Computed values

According to DFT-HSE06, the Cu–Zn complex (Cu_{i}–Zn_{Si}) in Si-I (remark: shallow levels aren't counted) has an upper limit of the stable charge-state range of 1 e and a minimum stable defect charge q of -1 e.
At the DFT-HSE06 level, the Cl–Cl complex (Cl_{Se}–Cl_{Se}) in sphalerite ZnSe (remark: shallow levels aren't counted) shows an upper limit of the stable charge-state range of 2 e.
At the DFT-HSE06 level, the vacancy–Sc complex (v_{Al}–Sc_{Al}) in w-AlN (remark: Sc_Al–v_Al can rearrange into a lower defect; shallow levels aren't counted) shows an upper limit of the stable charge-state range of 1 e and a minimum stable defect charge q of -3 e.
According to DFT-HSE06, the P–Na complex (P_{Te}–Na_{Cd}) in zinc-blende CdTe (remark: the host may rearrange around Na_Cd–P_Te(+2); shallow levels aren't counted) has an upper limit of the stable charge-state range of 2 e.